{"formula": "Fe3MnGeTe2", "sg": "P63/mmc", "xc": "r2SCAN", "remark": "the magnetic order is undecided", "net moment per formula unit [μB]": 3.19}
{"formula": "spinel Rh2MnO4", "xc": "PBEsol", "net moment per formula unit [μB]": 0.00}
{"formula": "V2CrTe4", "sg": "Cm", "xc": "BEEF-vdW", "net moment per formula unit [μB]": 2.84}
{"formula": "CaNb2O6", "sg": "C2/m", "xc": "r²SCAN+U", "net moment per formula unit [μB]": 0.00}
{"formula": "Pb2TiBeCa", "sg": "P4/nmm", "xc": "r²SCAN+rVV10", "remark": "another spin order may be lower", "net moment per formula unit [μB]": 1.81}
{"formula": "iron oxyhydroxide (FeO(OH))", "sg": "Cm", "xc": "r²SCAN+U", "net moment per formula unit [μB]": 1.0}
{"formula": "NiK2Sr2O2Se2", "sg": "I4/mmm", "xc": "HSE06", "remark": "another spin order may be lower", "net moment per formula unit [μB]": 2.00}
{"formula": "cubic magnesium silicide", "xc": "r2SCAN", "net moment per formula unit [μB]": 0.00}
{"formula": "Ca3SiO", "sg": "Pm-3m", "xc": "r2SCAN", "net moment per formula unit [μB]": 0.00}
{"formula": "AlCu2Sr", "sg": "R-3m", "xc": "r2SCAN", "net moment per formula unit [μB]": 0.00}
{"formula": "WVN2", "sg": "P4/mmm", "xc": "PBE", "remark": "another spin order may be lower", "net moment per formula unit [μB]": 0.82}
{"formula": "AgNi2AlO4", "sg": "I-42m", "xc": "r²SCAN+rVV10", "remark": "another spin order may be lower", "net moment per formula unit [μB]": 4.0}
{"formula": "iron(II) titanate (FeTiO3)", "sg": "Pnc2", "xc": "r²SCAN+U", "net moment per formula unit [μB]": 0.00}
{"formula": "Co8Si", "sg": "I4/mmm", "xc": "r2SCAN", "net moment per formula unit [μB]": 13.82}
{"formula": "RbCl5", "sg": "P63/mmc", "xc": "r²SCAN+rVV10", "net moment per formula unit [μB]": 0.00}
{"formula": "Mn2BiSb", "sg": "P-6m2", "xc": "r2SCAN", "net moment per formula unit [μB]": 7.7}